Computed values

ZnB2SiO6 (No. 148) was studied in HSE06 hybrid DFT, where its softest optical mode frequency at q = 0 (negative if unstable) equals 175.5 cm^-1.

Within r²SCAN with HSE06 band edges, a Cd vacancy (VCd) in cadmium germanium nitride (CdGeN2) (No. 122) (assuming phase equilibrium with the bulk decomposition products) is found to have a formation energy (EF = Eg/2) of 4.30 eV.